Computed values

ScVRh2Sb2 (space group Pmn21) | hybrid DFT (HSE06) | computed smallest direct band-gap energy E$_g$,dir 1.23 eV | computed band gap in the presence of spin-orbit coupling 0.81 eV | computed lowest direct energy gap with spin–orbit effects 1.22 eV
CaBeAsP (space group P21/m) | hybrid DFT (HSE06) | computed smallest direct band-gap energy E$_g$,dir 0.80 eV